Simulation summary

Within r²SCAN, HfRuP in P-62m is found to have a volume of the unit cell of 134.0 Å³ and a number of atoms in the cell of 9.
Within PBE+D3, Cu2SSe3SnZn in Cm is found to have a volume of the unit cell (Z = 2) of 358.3 Å³.
Within GGA-PBEsol, CdKMg3P3 in Pmm2 is found to have a volume of the unit cell of 187.2 Å³ and a number of atoms in the cell of 8.
Within PET-MAD-S 1.6 (machine-learned potential), CPRbTi2 in P4mm is found to have a volume of the unit cell of 115.7 Å³ and a number of atoms in the cell of 5.
Within r²SCAN, CsMnP in P4/nmm is found to have a volume of the unit cell of 225.8 Å³ and a number of atoms in the cell of 6.
HfO8Si2Sn in I-4m2 was studied in GGA-PBEsol, where its volume of the unit cell equals 256.9 Å³ and its number of formula units Z equals 2.
Within GGA-PBE, Al3BC2Mn in P6_3/mmc is found to have a volume of the unit cell (14 atoms) of 159.2 Å³.
KNN in Amm2 was studied in r²SCAN, where its volume of the unit cell (20 atoms) equals 254.3 Å³.